Q: What does WC give for KPtO6I (P312)?
A: The cell volume is 143.2 Å³ and the number of atoms in the cell is 9.